| Compound | Symmetry | Functional | Remark | Alloy formation enthalpy from the I4/m parent compounds Ga₂SbSe₄ and Ga₂SbTe₄ [meV/atom] |
|---|---|---|---|---|
| Ga₂SbTe₂Se₂ | No. 8 | PET-MAD-S 1.6 (machine-learned potential) | doubtful: the cell and its end members may not have kept one structure | 4.285 |